Compound  Space group  Method  Result
Sr3Zn  P4/mmm  PET-MAD-S 1.6 (machine-learned potential)  conventional cell volume (Z = 1) 167.1 Å³; volume per atom 41.78 Å³
BaV10O17  C2/c, #15  r2SCAN+U  volume of the unit cell (Z = 4) 1213 Å³
Y6PO12  R-3, #148  PBEsol  conventional cell volume (hexagonal axes, Z = 3) 720.0 Å³; volume per atom 12.63 Å³
Al5As4Sb  R3m, #160  PBEsol  unit cell volume (hexagonal axes, 30 atoms) 721.2 Å³; volume per atom 24.04 Å³
Cd2B2O5  P-1, #2  PET-OMAD-S (machine-learned potential)  conventional cell volume 210.5 Å³; number of atoms in the cell 18
Ga2SeS4  C2/m, #12  MACE-MPA-0+D3(BJ) (machine-learned potential)  unit cell volume (Z = 2) 313.6 Å³
Ca3Cu2Zn3  Cmcm, #63  r2SCAN  unit-cell volume (Z = 4) 673.0 Å³; volume per atom 21.03 Å³
KNaTeCl6  P312, #149  r2SCAN  cell volume (Z = 1) 281.5 Å³
TiSiC2  Cm  SevenNet-0 (machine-learned potential)  conventional cell volume (24 atoms) 280.8 Å³
TiMn2  R-3m, #166  r2SCAN  unit-cell volume (hexagonal axes) 248.4 Å³; number of atoms in the cell 18
ScPt2Ge  Cmcm, #63  PBEsol  unit cell volume 261.3 Å³; number of atoms in the cell 16
Mg4ZrSnO8  F-43m, #216  MACE-MPA-0 (machine-learned potential)  unit cell volume 658.8 Å³; number of atoms in the cell 56
YNi2Cu4  I4/mmm, #139  HISS  unit-cell volume (Z = 2) 190.4 Å³
CoCu3Al2  R-3m, #166  PET-OMat-S (machine-learned potential)  unit cell volume (hexagonal axes) 267.5 Å³; number of atoms in the cell 18
BaSrTaWO3N3  Cc, #9  r2SCAN+rVV10  unit-cell volume 554.4 Å³; number of formula units Z 4
VSiO3  R-3  HSE06  volume of the conventional unit cell (hexagonal axes) 271.8 Å³; number of atoms in the cell 30
PbLu4Se3  Pm-3m, #221  r2SCAN+rVV10  unit cell volume 190.2 Å³; number of atoms in the cell 8
Cd4Mg2S3Se3  P3m1, #156  PBEsol  cell volume V 307.3 Å³; number of formula units Z 1
MgCdB4  Pmma  r2SCAN  cell volume V 124.1 Å³; number of formula units Z 2; volume per atom 10.34 Å³
HgSnSTe  Amm2  rev-vdW-DF2  conventional cell volume (8 atoms) 212.5 Å³; volume per atom 26.57 Å³
In3AlN3As  P3m1, #156  PBEsol  cell volume V 133.3 Å³; number of atoms in the cell 8
PbLu2Se4  P2/m, #10  r2SCAN+rVV10  volume of the unit cell (Z = 1) 198.7 Å³
La2ScAlO6  P-6m2, #187  MS2  cell volume 175.2 Å³; number of atoms in the cell 10
Ti3NbNi2  P4/mmm, #123  BEEF-vdW  conventional cell volume (6 atoms) 89.94 Å³